Crystal & Symmetry & Functional & Volume per atom [Å^3/atom] \\
\hline
La2Co2O7 & I-4 & r²SCAN+U & 12.8 \\
Cu2CoSn & F-43m & r2SCAN meta-GGA & 13.3 \\